Calculated properties

With DFT (r2SCAN), we obtain for Pd3Cu5Au3 [Cm] a states at the Fermi level of 0.28 per eV per atom.
With DFT (r2SCAN), we obtain for Ta3Mo2 [I4/mmm] a states at the Fermi level of 0.87 per eV per atom.
With DFT (r2SCAN), we obtain for Sc3CBi [Cmcm, #63] a states at the Fermi level of 0.61 per eV per atom.
Calculations on HoRuB4 [Pbam, #55] with DFT (r2SCAN) yield a states at the Fermi level of 0.13 per eV per atom.
Calculations on Au2PdAl [Cmcm, #63] with DFT (r2SCAN) yield a states at the Fermi level of 0.30 per eV per atom.
With DFT (r2SCAN), we obtain for Rh5IrPt6 [Immm] a states at the Fermi level of 1.55 per eV per atom.
With DFT (r2SCAN), we obtain for La5MgSn3 [P6_3/mcm, #193] a states at the Fermi level of 0.55 per eV per atom.
Calculations on Cu2Au4Ga [I4/mmm, #139] with DFT (r2SCAN) yield a states at the Fermi level of 0.31 per eV per atom.